First-principles data

We ran DFT-PBE on Al₂Ga₃ScN₆ (P3m1) and found that its cell volume (Z = 1) is 142.1 Å³. When NbY₃O₇ (Cmcm) is calculated with MACE-MPA-0 (machine-learned potential), the cell volume V (44 atoms) is 594.9 Å³. When Bi₃PtCa₂ (R32) is calculated with DFT-r2SCAN (remark: doubtful: this method may have relaxed the cell to another structure than the given one), the unit-cell volume (hexagonal axes) is 1130 Å³ and the number of atoms in the cell is 36. We ran MEAM (force field) on Ni₂CoMn (Pmmm) (remark: not the ground state) and found that its cell volume V (4 atoms) is 45.27 Å³ and its volume per atom is 11.32 Å³.